Compound	Space group	Theory	Cell volume per atom [A^3/atom]
half-Heusler LiInGe	-	r2SCAN	21
BeAl₂Se₄	I4̄, No. 82	r²SCAN+rVV10	22
BaPdSnBi	Cmcm, No. 63	r²SCAN+rVV10	29
FeRh₉Ga₂	P4/mmm, No. 123	r2SCAN	14